Crystal & Space group & Method & Result \\
\hline
C11H8CdClN3S & P-1 & r2SCAN+rVV10 & hole effective mass at 3° from the a axis 2.9 m₀; effective mass of holes at an angle of 21° to [01$\bar{1}$] 8.1 m₀; hole effective mass at 15° from the c* axis 26 m₀ \\
K2Er2NpSe6 & C2/m & r2SCAN+rVV10 & b-axis hole mass m$_{h}$,b 2.4 m₀; m$_{h}$* along a 6.0 m₀ \\
orthorhombic antimony sulfobromide & #62 & r2SCAN+rVV10 & effective hole mass along the crystallographic c axis 0.87 m₀; b-axis hole mass m$_{h}$,b 0.94 m₀; m$_{h}$* along a 1.6 m₀ \\
tetragonal LiAg$_{2}$PS$_{4}$ & #82 & r2SCAN & m$_{h}$* (ab plane) 1.0 m₀; effective hole mass along the crystallographic c axis 1.8 m₀ \\
monoclinic ordered RuAs$_{1.5}$P$_{0.5}$ & #6 & r2SCAN & effective mass of holes at an angle of 6° to [10$\bar{1}$] 0.21 m₀; b-axis hole mass m$_{h}$,b 0.34 m₀; effective mass of holes at an angle of 2° to [101] 0.63 m₀ \\
monoclinic NaTaS$_{6}$ & #9 & r2SCAN & effective mass of holes in the [10$\bar{1}$] direction 1.8 m₀; effective mass of holes at an angle of 2° to [101] 4.7 m₀; b-axis hole mass m$_{h}$,b 18 m₀ \\
LiMnHP2O7 & P-1 & r2SCAN+U & m* of holes at 2° from the c-axis 23 m₀ \\
tetragonal rubidium hexabromotellurate & #87 & r2SCAN+rVV10 & m$_{h}$* (ab plane) 1.3 m₀; effective hole mass along the crystallographic c axis 4.2 m₀ \\
triclinic C$_{14}$H$_{40}$Si$_{6}$ & #2 & r2SCAN+rVV10 & effective mass of holes at an angle of 5° to [11$\bar{1}$] 2.4 m₀; effective mass of holes at an angle of 7° to [111] 4.5 m₀ \\
rhombohedral Rb$_{2}$BaP$_{2}$O$_{7}$ & #155 & r2SCAN & m$_{h}$* (ab plane) 4.1 m₀ \\
monoclinic Na$_{3}$Ga$_{2}$RhO$_{6}$ & #12 & r2SCAN & b-axis hole mass m$_{h}$,b 4.9 m₀; hole effective mass at 4° from the normal to the bc plane 5.1 m₀; m* of holes at 4° from the c-axis 13 m₀ \\
rhombohedral ordered Na$_{0.5}$Li$_{0.5}$SrBr$_{3}$ & #146 & r2SCAN+rVV10 & m$_{h}$* (ab plane) 7.5 m₀; effective hole mass along the crystallographic c axis 2.0 m₀ \\
C5H9ErN2O8 & C2221 & r2SCAN+rVV10 & effective hole mass along the crystallographic c axis 2.4 m₀; b-axis hole mass m$_{h}$,b 15 m₀; m$_{h}$* along a 25 m₀ \\
CuMo3O10·H2O & Pnma & r2SCAN & m$_{h}$* along a 1.3 m₀; b-axis hole mass m$_{h}$,b 2.8 m₀ \\
triclinic C$_{7}$H$_{6}$Cl$_{2}$N$_{2}$S & #2 & r2SCAN+rVV10 & effective mass of holes at an angle of 13° to [01$\bar{1}$] 3.0 m₀; effective mass of holes at an angle of 15° to [111] 5.6 m₀; effective mass of holes at an angle of 29° to [1$\bar{1}$0] 16 m₀ \\
MgB2H6 & P1 & r2SCAN & m* of holes at 8° from the c-axis 25 m₀ \\
orthorhombic La$_{2}$ZnSnS$_{5}$ & #36 & r2SCAN & effective hole mass along the crystallographic c axis 0.85 m₀; m$_{h}$* along a 1.1 m₀; b-axis hole mass m$_{h}$,b 1.2 m₀ \\
rhombohedral Na$_{3}$LiCe$_{3}$S$_{8}$ & #166 & r2SCAN & m$_{h}$* (ab plane) 1.8 m₀; effective hole mass along the crystallographic c axis 2.2 m₀ \\
monoclinic C$_{24}$H$_{10}$N$_{2}$Na$_{2}$O$_{18}$Zn$_{4}$ & #12 & r2SCAN+rVV10 & b-axis hole mass m$_{h}$,b 14 m₀; effective mass of holes at an angle of 8° to [101] 23 m₀; effective mass of holes at an angle of 10° to [10$\bar{1}$] 45 m₀ \\
N$_{2}$RaV & Cmce & r2SCAN & effective hole mass along the crystallographic c axis 1.6 m₀; m$_{h}$* along a 1.6 m₀; b-axis hole mass m$_{h}$,b 1.9 m₀ \\
Cu6OF11 & P1 & r2SCAN & hole effective mass at 18° from the a axis 3.9 m₀; hole effective mass at 19° from the c* axis 5.8 m₀; effective mass of holes at 4° to the ac-plane normal 38 m₀ \\
orthorhombic HgCdGeO$_{4}$ & #63 & r2SCAN & effective hole mass along the crystallographic c axis 1.3 m₀; m$_{h}$* along a 1.7 m₀; b-axis hole mass m$_{h}$,b 8.9 m₀ \\
orthorhombic ordered CaSe$_{0.8}$S$_{0.2}$ & #71 & r2SCAN+rVV10 & m$_{h}$* along a 0.60 m₀; effective hole mass along the crystallographic c axis 0.83 m₀; b-axis hole mass m$_{h}$,b 0.86 m₀ \\
triclinic C$_{26}$H$_{34}$N$_{2}$O$_{4}$ & #1 & r2SCAN+rVV10 & hole effective mass at 11° from the a axis 20 m₀; effective mass of holes at an angle of 14° to [011] 25 m₀ \\
Cs2RbMg3H9 & R-3m & r2SCAN & m$_{h}$* (ab plane) 1.7 m₀; effective hole mass along the crystallographic c axis 0.88 m₀ \\
rhombohedral MgMn$_{2}$SnO$_{6}$ & #146 & r2SCAN+U & m$_{h}$* (ab plane) 1.4 m₀; effective hole mass along the crystallographic c axis 1.6 m₀ \\
YScH2Br4 & P-6m2 & r2SCAN+rVV10 & m$_{h}$* (ab plane) 2.1 m₀; effective hole mass along the crystallographic c axis 2.6 m₀ \\
C20H24BrNO3 & P1 & r2SCAN+rVV10 & m$_{h}$* along a 1.7 m₀ \\
orthorhombic iridium(III) sulfide & #60 & r2SCAN & effective hole mass along the crystallographic c axis 0.52 m₀; b-axis hole mass m$_{h}$,b 1.6 m₀; m$_{h}$* along a 2.1 m₀ \\
monoclinic UVCl$_{6}$ & #12 & r2SCAN+U+rVV10 & effective mass of holes in the [101] direction 13 m₀ \\
tetragonal LiSr$_{2}$C$_{3}$H & #127 & r2SCAN & m$_{h}$* (ab plane) 0.31 m₀; effective hole mass along the crystallographic c axis 1.9 m₀ \\
monoclinic Li$_{2}$V(CO$_{3}$)$_{2}$ & #14 & r2SCAN+U & m$_{h}$* along a 3.9 m₀ \\